## Ba2MnReO6 [Fm-3m]
r2SCAN+U results
ε2 at 0.5 eV excluding the intraband (Drude) term: 1.6
ε2 at 0.75 eV excluding the intraband (Drude) term: 0.26
ε2 at 1 eV excluding the intraband (Drude) term: 0.04
ε2 at 1.25 eV excluding the intraband (Drude) term: 0.00
ε2 at 1.5 eV excluding the intraband (Drude) term: 0.00
ε2 at 2 eV excluding the intraband (Drude) term: 0.44

## V3Cl8 [C2/m]
r2SCAN+U+rVV10 shifted to the HSE06 gap results
n(0): 2.46
high-frequency dielectric constant: 6.04
index of refraction at 589 nm: 1.77
long-wavelength refractive-index anisotropy: 0.854
birefringence at a wavelength of 589 nm: 0.404
photon energy at which the direct absorption coefficient reaches 1 μm⁻¹: 1.10 eV

## NiCrO(PO4) [C2/c]
DFT-HSE06 results
maximum magnitude of the atomic-sphere moment μ(Cr): 2.46 μ_B
maximum magnitude of the atomic-sphere moment μ(Ni): 1.70 μ_B

## HfSn2 [P6222], (11-20) surface
DFT-r2SCAN results
WF: 4.06 eV

## K2AgClF6 [P-1]
DFT-r2SCAN results
E_above_hull: 24 meV/atom
E_coh: 2.97 eV atom⁻¹
density: 2.87 g cm⁻³

## elpasolite Cs2LiYCl6
an estimate of Ce³⁺'s light (r2SCAN+U ΔSCF and a learned potential's force constants, scaled to measurement) results
predicted energy of the 5d–4f luminescence of Ce³⁺: 3.49 eV

## C4H8Br2CuN2O4 [C2/c]
r2SCAN+rVV10 shifted to the HSE06 gap results
589 nm refractive index for polarization 3° off the c-axis: 1.71
refractive index nb at 589 nm: 1.75
principal refractive index at 589 nm (axis close to the bc-plane normal): 2.32

## Pb2Sc8N7 [P63/mmc]
r2SCAN+rVV10 results
cell volume per atom: 14.1 Å3/atom

## Tl2TcBr4Cl2 [C2/m]
r2SCAN with spin–orbit coupling results
m_orb(Cl) for M ∥ [0.86 0 1]: 0.000 μ_B
μ_orb of Cl (spins ∥ b): 0.004 μ_B

## CaTi2O5 [Pbam], p-type transport
r2SCAN with spin–orbit coupling results
(PF/τ)_max (300 K): 27 ×10¹⁰ W/(m K² s)

## SrLaMnN4 [P21/m]
DFT-r2SCAN results
electric field gradient Vzz at Sr: 5.90 ×10²¹ V/m²
EFG asymmetry parameter η at the Sr site: 0.90
Sr quadrupolar coupling constant CQ (absolute value): 43.5 MHz
highest Sr NQR frequency: 6.75 MHz
electric field gradient Vzz at La: -11.9 ×10²¹ V/m²
EFG asymmetry parameter η at the La site: 0.80

## ordered Ni2Ge0.5Si0.5 [P4mm], neutral vacancy on the Si sublattice (VSi), 24-atom supercell
optB88-vdW results
electronic density of states near the Fermi level (within about 0.4 eV): 0.581 states/eV per atom

## MgGa2O4 [Cm]
DFT-HSE06 results
theoretical bandgap energy: 4.55 eV

## LaYAlSi [Amm2]
DFT-r2SCAN results
real part of the dielectric constant at a wavelength of 633 nm: 5.7
ε″(633 nm): 16

## a-Ta0.74Te0.26O2.37
r2SCAN+rVV10 results
remark: a learned potential made the glass
density: 6.925 g cm⁻³
elastic modulus: 72.770 GPa
cation coordination number (mean): 5.207
avg. bond length: 1.952 Å
formation energy relative to the pure elements: -2.571 eV atom⁻¹

## Na2ZnPt2O6 [C2/m], for T = 600 K
DFT-r2SCAN results
frequency at 50% cumulative lattice thermal conductivity: 70 cm-1
frequency at 90% cumulative lattice thermal conductivity: 176 cm-1